DFT results

With LDA+SOC, we obtain for tetragonal PdAu3 (I4/mmm) (remark: doubtful: it includes the strain energy of another functional's geometry) a ΔE (vs. Pmm2 phase) of -36.80 meV per atom.